{"compound": "Hf3NbCN3", "space_group": "Amm2", "method": "MACE-MPA-0 (machine-learned potential)", "lowest optical phonon at the zone centre (negative if imaginary) [cm⁻¹]": 70.86}